We ran r²SCAN with the RPA's correction on LaRh4Ge6 (I-42m) and found that its mean formation energy of a set of vacancies (RPA-corrected) is 1.08 eV.
When CsCl-type MgPd (Pm-3m) is calculated with r²SCAN with the RPA's correction, the mean formation energy of a set of vacancies (RPA-corrected) is 1.27 eV.